DFT results

| Compound | Symmetry | System | Functional | Remark | Result | measured |
|---|---|---|---|---|---|---|
| Zn2IrEu | Cmcm, no. 63 | - | r²SCAN | - | magnetic moment 0.0 μ_B/atom | - |
| cubic perovskite CaCsF3 | Pm-3m, no. 221 | - | PBEsol | - | calculated band gap 7.1 eV | - |
| Zn4CeKGe4 | Cmmm, no. 65 | - | PBE | - | calculated band gap 0.0 eV | - |
| wurtzite-derived Mg2SbN3 | - | - | r2SCAN with spin-orbit coupling | - | VBM spin splitting (r2SCAN) 0.000 meV; α_R (VBM, r2SCAN) 0.00 eV Å; r2SCAN spin splitting at the conduction band minimum 0.000 meV; Rashba coupling strength α_R at the bottom of the conduction band in r2SCAN 0.05 eV Å; r²SCAN single-axis weight of the spin polarisation at the bottom of the conduction band 64 % | - |
| CsCl-type InLa | - | (110) surface | r2SCAN+rVV10 | - | vacuum work function 3.0 eV | - |
| Al | Fm-3m, no. 225 | +0.5% biaxial strain parallel to (110) | PBEsol | doubtful: the k-mesh, or the interpolation on it, may be too coarse | D_calc 2.757 g/cm^3; mean nearest-neighbour distance 2.825 Å; minimum first-shell coordination distance d_min of Al 2.825 Å; distance from aluminum to the furthest atom in its first coordination sphere 2.852 Å; out-of-plane strain ε_⊥ for the (110) orientation -0.470 % | unstrained Al (Fm-3m): density 2707 kg/m³, or 2.707 g/cm³ (293 K) |
| Pd2Sb | Pnma, no. 62 | - | r²SCAN | - | D_calc 10.61 g/cm^3; energy above the convex hull of competing phases 41 meV atom⁻¹; atomization energy per atom 3.99 eV/atom; density of states at the Fermi energy 0.48 per eV per atom | Pd2Sb (naldrettite, Cmc21): density 10.694 g/cm³ (calculated from X-ray cell) |
| ordered In0.5Ga0.5S | P3m1, no. 156 | two-dimensional crystal, 4-layer stack | MACE-MPA-0+D3(BJ) (machine-learned potential) | - | energy of cleavage 0.4 J m-2 | - |